1. CsBaSbBr6 [P312]: MS-PBEl volume of the conventional unit cell (Z = 1) 453.3 Å³
2. CdB₂O₄ [Cccm, #66]: r²SCAN volume of the conventional unit cell 264.5 Å³, number of atoms in the cell 28, volume per atom 9.447 Å³
3. NaPbVO5 [C2/c]: r2SCAN+U volume of the conventional unit cell (Z = 4) 448.3 Å³
4. Rb₂(OH)Br [P2₁/m, #11]: r2SCAN+rVV10 volume of the conventional unit cell 254.6 Å³, number of formula units Z 2
5. Ta₄Pt [P1̄, #2]: HSE volume of the conventional unit cell 86.88 Å³, number of formula units Z 1
6. CoCu [C2]: WC volume of the conventional unit cell (Z = 8) 174.5 Å³
7. NbMoS₂Se₂ [P6̄m2, #187]: rev-vdW-DF2 volume of the conventional unit cell (6 atoms) 118.7 Å³
8. PtAuSn4 [P4/mmm]: PET-OMat-S (machine-learned potential) volume of the conventional unit cell 149.0 Å³, number of atoms in the cell 6, volume per atom 24.83 Å³
9. Cr₇Ga [I4/mmm, #139]: SevenNet-0 (machine-learned potential) volume of the conventional unit cell (16 atoms) 191.8 Å³
10. AgIn₂AsTe₂ [I4̄m2, #119]: PET-OMAD-S (machine-learned potential) volume of the conventional unit cell 377.4 Å³, number of atoms in the cell 12
11. Li4Ba3Bi4 [Immm]: r2SCAN+rVV10 volume of the conventional unit cell (22 atoms) 662.2 Å³
12. HfO₂ [P2₁/m, #11]: r2SCAN+U volume of the conventional unit cell 69.48 Å³, number of formula units Z 2
13. Zr₂Pt₃Zn [P4mm, #99]: r²SCAN volume of the conventional unit cell (6 atoms) 104.3 Å³
14. Al₂ZrTaN₄ [P2/m, #10]: SevenNet-0 (machine-learned potential) volume of the conventional unit cell (8 atoms) 82.15 Å³
15. Ag₃Ru₄ [R3̄m, #166]: PET-OMAD-S (machine-learned potential) volume of the conventional unit cell (hexagonal axes) 309.9 Å³, number of atoms in the cell 21
16. Ag₃Sn₆As [P4̄, #81]: r²SCAN volume of the conventional unit cell (Z = 8) 2284 Å³, volume per atom 28.55 Å³
17. ZnIn₂SnP₄ [I4̄2m, #121]: r2SCAN+rVV10 volume of the conventional unit cell 382.4 Å³, number of formula units Z 2
18. Ba3Cd2As4 [C2/m]: GGA-PBE volume of the conventional unit cell 553.8 Å³, number of atoms in the cell 18, volume per atom 30.77 Å³
19. MgB₄O₇ [R3̄, #148]: r2SCAN+rVV10 volume of the conventional unit cell (hexagonal axes) 322.2 Å³, number of formula units Z 3
20. RbF [Fm3̄m, #225]: PBE+D4 volume of the conventional unit cell 185.7 Å³, number of atoms in the cell 8, volume per atom 23.21 Å³
21. Ba₂Sc₂Sb₂P [I4/mmm, #139]: r²SCAN volume of the conventional unit cell (Z = 2) 439.8 Å³
22. Zr₃N₂ [R3̄c, #167]: r²SCAN volume of the conventional unit cell (hexagonal axes, Z = 6) 433.8 Å³
23. ZrMg₅ [P2/m, #10]: HSE volume of the conventional unit cell (6 atoms) 133.5 Å³, volume per atom 22.25 Å³
24. MoCu₄Al₃ [P4/mmm, #123]: HSE volume of the conventional unit cell 106.4 Å³, number of atoms in the cell 8